Calculated properties

| Crystal | Case | Theory | Heat of solution of Cu on Ti's site [eV] | Heat of solution of Cu on Ti's site at saturation [eV] | Change of volume by one atom of Cu on Ti's site [Å³] | Binding energy of Cu on Ti's site with a vacancy [eV] |
|---|---|---|---|---|---|---|
| titanium mononitride | isolated Cu impurity | r2SCAN | 1.72 | 1.72 | 0.4 | -0.01 |